| compound | space group | method | magnetic moment per atom [μB per atom] |
|---|---|---|---|
| trigonal Ra3EuNb2O9 | P-3m1, No. 164 | r2SCAN meta-GGA | 0.47 |